DFT results

PET-OMat-S (machine-learned potential) run on B3 Ga4 N6 P1 (space group R3m, rhombohedral) finished: cell volume (hexagonal axes, Z = 3) = 424.6 Å³